DFT results

Compound  Space group  System  Method  Longest F–neighbour distance in the first coordination sphere [angstrom]  out-of-plane strain ε⊥ for the (001) orientation [%]
monoclinic RbSeO2F  P2_1/m  -1.6% equibiaxial strain in (001)  DFT-HSE06  1.862  0.920